First-principles data

* Y5Ru4Ga [P4/mmm]: r2SCAN meta-GGA reflectance (450 nm) 40 %, reflectance (550 nm) 43 %, reflectance (633 nm) 49 %, reflectance (650 nm) 51 %
* Sr2Pd4Zn3In [P-4m2]: r2SCAN meta-GGA reflectance (450 nm) 51 %, reflectance (550 nm) 67 %, reflectance (633 nm) 71 %, reflectance (650 nm) 70 %